Simulation summary

Calculations on the (111) surface of Y3ScO6 (space group Ia-3) with band alignment in G0W0 (on r2SCAN's bands) yield an ionisation energy of the most stable surface (G₀W₀) of 7.48 eV and a depth of the G0W0 conduction band minimum below the vacuum level at the most stable surface of 1.53 eV. With band alignment in G0W0 (on r2SCAN's bands), we obtain for a (001)-oriented surface of SbSe2 (space group C2/m, No. 12) an ionisation energy of the most stable surface (G₀W₀) of 5.53 eV and a depth of the G0W0 quasiparticle conduction band edge below the vacuum level of 4.24 eV. With band alignment in G0W0 (on r2SCAN's bands), we obtain for a (10-12)-oriented surface of langasite-type TaAl3Sr3Si2O14 (remark: a learned potential puts a cut that couldn't be used 0.46 J/m² lower) an ionisation energy of the most stable surface (G₀W₀) of 7.97 eV and a depth of the G0W0 conduction band minimum below the vacuum level at the most stable surface of 0.40 eV.